1T-PdSe<sub>2</sub>, sheared by +1.5% between the [0001] and [1-100] axes | PBEsol+DMFT | electronic specific-heat coefficient γ 3.111 mJ/(mol K²)
NbCoNiAl (space group F-43m), uniaxial strain ∥ [111]: +2% | PBEsol+DMFT | electronic specific-heat coefficient γ 18.008 mJ/(mol K²)
Ti<sub>2</sub>SbTe<sub>2</sub> (space group R-3m), nanosheet, 1L | PBEsol+DMFT | electronic specific-heat coefficient γ 9.280 mJ/(mol K²)
VCrW (space group I4mm) | PBEsol+DMFT | electronic specific-heat coefficient γ 3.459 mJ/(mol K²)
Ti<sub>3</sub>CoS<sub>6</sub> (space group R-3), (11-20) surface plane, film 5.7 angstroms in thickness | PBEsol+DMFT | electronic specific-heat coefficient γ 38.79 mJ/(mol K²)
Nb<sub>2</sub>RhAl<sub>3</sub> (space group P6<sub>3</sub>/mmc), (10-10) surface plane, film 4.5 angstroms in thickness | PBEsol+DMFT | electronic specific-heat coefficient γ 16.284 mJ/(mol K²)
Sc<sub>5</sub>CoGa<sub>4</sub> (space group P4/mmm) | PBEsol+DMFT | electronic specific-heat coefficient γ 17.60 mJ/(mol K²)
LaRu2Si2 (space group I4/mmm) | PBEsol+DMFT | electronic specific-heat coefficient γ 5.460 mJ/(mol K²); vs experimental value: Sommerfeld coefficient = 6.5 mJ/(mol K²) (ThCr2Si2 type)
LaCoSn6 (space group P4/mmm), at 1 GPa | PBEsol+DMFT | electronic specific-heat coefficient γ 18.896 mJ/(mol K²)
B₂Co₂Pr (space group I4/mmm) | PBEsol+DMFT | electronic specific-heat coefficient γ 4.680 mJ/(mol K²)
TaTiPt<sub>2</sub> (space group P4/mmm), cell parameters taken from TaTiRu<sub>2</sub> | PBEsol+DMFT | electronic specific-heat coefficient γ 12.480 mJ/(mol K²)
NbVAl (space group Imma) | PBEsol+DMFT | electronic specific-heat coefficient γ 8.595 mJ/(mol K²)